Computed values

* MoTeS on WSSe: HSE06 with r2SCAN's spin-orbit shift calculated band gap of WSSe 1.90 eV, calculated band gap of MoTeS 1.49 eV